Computed values

r2SCAN run on ZrPtGe (space group No. 216) finished: ν of the strongest IR band = 211 1/cm, integrated IR intensity (strongest peak) = 276 km/mol, sum of IR intensities = 472 km/mol, highest LO frequency of the IR-active modes = 225 1/cm
r2SCAN+U and HSE06 run on Zn2FeTa2O8 (space group C2/c) finished: ν of the strongest IR band = 637 1/cm, integrated IR intensity (strongest peak) = 1264 km/mol, sum of IR intensities = 11878 km/mol, highest LO frequency of the IR-active modes = 847 1/cm
r2SCAN run on Ca2WO5 (space group No. 5) finished: ν of the strongest IR band = 630 1/cm, integrated IR intensity (strongest peak) = 1528 km/mol, sum of IR intensities = 7019 km/mol, highest LO frequency of the IR-active modes = 864 1/cm
r2SCAN and HSE06 run on PdSb2O6 (space group No. 162) finished: ν of the strongest IR band = 521 1/cm, integrated IR intensity (strongest peak) = 2602 km/mol, sum of IR intensities = 6050 km/mol, highest LO frequency of the IR-active modes = 695 1/cm
r2SCAN run on Pb3Zn3(TeO6)(PO4)2 (space group P321) finished: ν of the strongest IR band = 1049 1/cm, integrated IR intensity (strongest peak) = 2240 km/mol, sum of IR intensities = 15210 km/mol, highest LO frequency of the IR-active modes = 1101 1/cm
r2SCAN run on LuBiO3 (space group No. 15) finished: ν of the strongest IR band = 231 1/cm, integrated IR intensity (strongest peak) = 661 km/mol, sum of IR intensities = 4059 km/mol, highest LO frequency of the IR-active modes = 605 1/cm
r2SCAN+rVV10 and HSE06 run on C7H8MnO7 (space group No. 154) finished: ν of the strongest IR band = 2850 1/cm, integrated IR intensity (strongest peak) = 6855 km/mol, sum of IR intensities = 19669 km/mol, highest LO frequency of the IR-active modes = 3806 1/cm
r2SCAN run on AgCuHgSiS4 (space group No. 82) finished: ν of the strongest IR band = 469 1/cm, integrated IR intensity (strongest peak) = 1626 km/mol, sum of IR intensities = 2783 km/mol, highest LO frequency of the IR-active modes = 511 1/cm
r2SCAN+U and HSE06 run on CaLaCrVO6 (space group No. 7) finished: ν of the strongest IR band = 351 1/cm, integrated IR intensity (strongest peak) = 1997 km/mol, sum of IR intensities = 13576 km/mol, highest LO frequency of the IR-active modes = 769 1/cm
r2SCAN and HSE06 run on NaMnAs (space group No. 129) finished: ν of the strongest IR band = 210 1/cm, integrated IR intensity (strongest peak) = 218 km/mol, sum of IR intensities = 442 km/mol, highest LO frequency of the IR-active modes = 251 1/cm
r2SCAN+rVV10 and r2SCAN run on AuScTe2 (space group No. 113) finished: ν of the strongest IR band = 162 1/cm, integrated IR intensity (strongest peak) = 465 km/mol, sum of IR intensities = 1333 km/mol, highest LO frequency of the IR-active modes = 233 1/cm
r2SCAN run on Ba3Lu2O6 (space group I4/mmm) finished: ν of the strongest IR band = 239 1/cm, integrated IR intensity (strongest peak) = 2658 km/mol, sum of IR intensities = 7821 km/mol, highest LO frequency of the IR-active modes = 648 1/cm